DFT results

r2SCAN meta-GGA run on CaLaBe₄Si₄ (P4/mmm) finished: magnetic moment per formula unit = 0.00 μB
r2SCAN meta-GGA run on L12 Pd3Au (Pm-3m) finished: magnetic moment = 0.75 μB per formula unit